Simulation summary

Compound & Symmetry & Method & Result \\
\hline
tetragonal MgCaTe$_{2}$ & P4/mmm, tetragonal & PET-OMat-S (machine-learned potential) & conventional cell volume (4 atoms) 119.8 Å³ \\
Sr2Ca2Bi2S & Fmmm & PET-OMAD-S (machine-learned potential) & unit-cell volume (Z = 4) 924.4 Å³ \\
cubic Rb$_{3}$NbTe$_{4}$ & I-43m, cubic & BEEF-vdW & unit cell volume (Z = 2) 728.0 Å³ \\
tetragonal GeC$_{3}$ & P-4m2, tetragonal & PET-OMAD-S (machine-learned potential) & unit cell volume 34.10 Å³; number of formula units Z 1 \\
cubic IrGa & P2$_{1}$3, cubic & r²SCAN & cell volume 114.8 Å³; number of atoms in the cell 8 \\
tetragonal Zr$_{5}$H$_{4}$S$_{2}$ & I4/mmm, tetragonal & r²SCAN & unit cell volume 305.6 Å³; number of atoms in the cell 22 \\
hexagonal Ti$_{6}$Si$_{2}$P & P-62m, hexagonal & r²SCAN & unit cell volume 137.6 Å³; number of formula units Z 1 \\
monoclinic Y$_{4}$PtPTe$_{2}$ & P2/m, monoclinic & r2SCAN+rVV10 & unit cell volume 211.0 Å³; number of formula units Z 1 \\
rhombohedral Ni$_{4}$Al$_{7}$Se$_{2}$ & R-3m, rhombohedral & r²SCAN & volume of the unit cell (hexagonal axes, Z = 3) 638.0 Å³; volume per atom 16.36 Å³ \\
MgCu2SiS4 & I-42m & LDA & cell volume (16 atoms) 287.1 Å³; volume per atom 17.95 Å³ \\
Ni2GaAs & Pmc21 & PBEsol & unit cell volume 105.4 Å³; number of formula units Z 2 \\
tetragonal AgMg$_{2}$GaSe$_{4}$ & I-42m, tetragonal & PET-OMAD-S (machine-learned potential) & unit cell volume 403.2 Å³; number of atoms in the cell 16; volume per atom 25.20 Å³ \\
monoclinic Ca$_{4}$NiPd$_{3}$Zn$_{2}$ & C2, monoclinic & r²SCAN & conventional cell volume 413.1 Å³; number of formula units Z 2; volume per atom 20.65 Å³ \\
tetragonal Li$_{6}$S$_{2}$ClI & P4/mmm, tetragonal & MACE-MPA-0 (machine-learned potential) & cell volume 205.1 Å³; number of formula units Z 1 \\
monoclinic Ga$_{8}$PAs$_{7}$ & Cm, monoclinic & GFN1-xTB (tight binding) & volume of the unit cell 762.8 Å³; number of formula units Z 2 \\
monoclinic TiPdAg$_{2}$ & P2/m, monoclinic & r²SCAN & unit cell volume (Z = 4) 262.4 Å³ \\